- MgZnSe2 in Pmn21: r2SCAN+rVV10 root-mean-square displacement of Mg along one axis at 298 K 0.126 Å, root-mean-square displacement of Zn along one axis at 298 K 0.123 Å, root-mean-square displacement of Se along one axis at 298 K 0.112 Å
- fangite (Tl3AsS4): r2SCAN+rVV10 root-mean-square displacement of Tl along one axis at 298 K 0.182 Å, root-mean-square displacement of As along one axis at 298 K 0.131 Å, root-mean-square displacement of S along one axis at 298 K 0.159 Å
- In3GaP4 in P-43m: r²SCAN root-mean-square displacement of In along one axis at 298 K 0.096 Å, root-mean-square displacement of Ga along one axis at 298 K 0.092 Å, root-mean-square displacement of P along one axis at 298 K 0.089 Å
- YMnS3 in Pnma: r²SCAN root-mean-square displacement of Y along one axis at 298 K 0.096 Å, root-mean-square displacement of Mn along one axis at 298 K 0.097 Å, root-mean-square displacement of S along one axis at 298 K 0.093 Å
- calcium tin iodide CaSnI4 in C2/m, #12: r2SCAN+rVV10 root-mean-square displacement of Ca along one axis at 298 K 0.152 Å, root-mean-square displacement of Sn along one axis at 298 K 0.156 Å, root-mean-square displacement of I along one axis at 298 K 0.153 Å
- spinel tin(IV) nitride in Fd-3m, #227: r²SCAN root-mean-square displacement of Sn along one axis at 298 K 0.056 Å, root-mean-square displacement of N along one axis at 298 K 0.064 Å
- mercury gallium selenide HgGa2Se2 in R-3m, #166: r2SCAN+rVV10 (remark: At 298 K the displacement of Hg is too large for harmonic theory to hold) root-mean-square displacement of Hg along one axis at 298 K 0.405 Å, root-mean-square displacement of Ga along one axis at 298 K 0.120 Å, root-mean-square displacement of Se along one axis at 298 K 0.119 Å
- beryllium tin antimonide BeSnSb2 in I-42d, #122: r2SCAN+rVV10 root-mean-square displacement of Be along one axis at 298 K 0.109 Å, root-mean-square displacement of Sn along one axis at 298 K 0.101 Å, root-mean-square displacement of Sb along one axis at 298 K 0.098 Å
- Mn2V3O8 in C2/m: r2SCAN+U root-mean-square displacement of Mn along one axis at 298 K 0.083 Å, root-mean-square displacement of V along one axis at 298 K 0.073 Å, root-mean-square displacement of O along one axis at 298 K 0.082 Å
- BaSi7N10 in Pc, #7: r²SCAN root-mean-square displacement of Ba along one axis at 298 K 0.110 Å, root-mean-square displacement of Si along one axis at 298 K 0.053 Å, root-mean-square displacement of N along one axis at 298 K 0.067 Å
- barium strontium telluride BaSr5Te6 in C2/m, #12: r2SCAN+rVV10 root-mean-square displacement of Ba along one axis at 298 K 0.109 Å, root-mean-square displacement of Sr along one axis at 298 K 0.112 Å, root-mean-square displacement of Te along one axis at 298 K 0.108 Å
- Sr2FeTaO6 in P21/c: r2SCAN+U root-mean-square displacement of Sr along one axis at 298 K 0.085 Å, root-mean-square displacement of Fe along one axis at 298 K 0.062 Å, root-mean-square displacement of Ta along one axis at 298 K 0.054 Å, root-mean-square displacement of O along one axis at 298 K 0.091 Å
- cesium ytterbium chloride Cs2YbCl4 in I4/mmm, #139: r2SCAN+rVV10 root-mean-square displacement of Cs along one axis at 298 K 0.173 Å, root-mean-square displacement of Yb along one axis at 298 K 0.118 Å, root-mean-square displacement of Cl along one axis at 298 K 0.181 Å
- C9H7NO4Zn in C2/c, #15: r2SCAN+rVV10 root-mean-square displacement of N along one axis at 298 K 0.099 Å, root-mean-square displacement of H along one axis at 298 K 0.201 Å, root-mean-square displacement of Zn along one axis at 298 K 0.107 Å, root-mean-square displacement of C along one axis at 298 K 0.108 Å, root-mean-square displacement of O along one axis at 298 K 0.120 Å
- intermetallic LaCoIn5 in P4/mmm, #123: r²SCAN root-mean-square displacement of La along one axis at 298 K 0.077 Å, root-mean-square displacement of Co along one axis at 298 K 0.088 Å, root-mean-square displacement of In along one axis at 298 K 0.103 Å
- intermetallic Y2Ni2Ga in Immm, #71: r²SCAN root-mean-square displacement of Y along one axis at 298 K 0.092 Å, root-mean-square displacement of Ni along one axis at 298 K 0.097 Å, root-mean-square displacement of Ga along one axis at 298 K 0.088 Å
- Cu3VTe3Se in R3m, #160: r²SCAN root-mean-square displacement of Cu along one axis at 298 K 0.119 Å, root-mean-square displacement of V along one axis at 298 K 0.089 Å, root-mean-square displacement of Te along one axis at 298 K 0.104 Å, root-mean-square displacement of Se along one axis at 298 K 0.104 Å
- rubidium palladium sulfide Rb2Pd3S4 in Fddd, #70: r²SCAN root-mean-square displacement of Rb along one axis at 298 K 0.176 Å, root-mean-square displacement of Pd along one axis at 298 K 0.126 Å, root-mean-square displacement of S along one axis at 298 K 0.137 Å
- magnesium cadmium zinc selenide MgCd2ZnSe4 in I-4, #82: r2SCAN+rVV10 root-mean-square displacement of Mg along one axis at 298 K 0.125 Å, root-mean-square displacement of Cd along one axis at 298 K 0.136 Å, root-mean-square displacement of Zn along one axis at 298 K 0.125 Å, root-mean-square displacement of Se along one axis at 298 K 0.115 Å
- Tm(SeO3)Cl in Pnma, #62: r²SCAN root-mean-square displacement of Tm along one axis at 298 K 0.085 Å, root-mean-square displacement of Se along one axis at 298 K 0.094 Å, root-mean-square displacement of Cl along one axis at 298 K 0.139 Å, root-mean-square displacement of O along one axis at 298 K 0.120 Å
- K2NbF7 in P21/c: r²SCAN root-mean-square displacement of K along one axis at 298 K 0.144 Å, root-mean-square displacement of Nb along one axis at 298 K 0.110 Å, root-mean-square displacement of F along one axis at 298 K 0.170 Å
- MgMnGe2O6 in C2/c: r2SCAN+U root-mean-square displacement of Mg along one axis at 298 K 0.080 Å, root-mean-square displacement of Mn along one axis at 298 K 0.077 Å, root-mean-square displacement of Ge along one axis at 298 K 0.064 Å, root-mean-square displacement of O along one axis at 298 K 0.080 Å
- M′-type neodymium tantalate: r²SCAN root-mean-square displacement of Nd along one axis at 298 K 0.062 Å, root-mean-square displacement of Ta along one axis at 298 K 0.057 Å, root-mean-square displacement of O along one axis at 298 K 0.079 Å
- Sr2FeCrAsO3 in P4/nmm, #129: r²SCAN root-mean-square displacement of Sr along one axis at 298 K 0.078 Å, root-mean-square displacement of Fe along one axis at 298 K 0.081 Å, root-mean-square displacement of Cr along one axis at 298 K 0.063 Å, root-mean-square displacement of As along one axis at 298 K 0.079 Å, root-mean-square displacement of O along one axis at 298 K 0.087 Å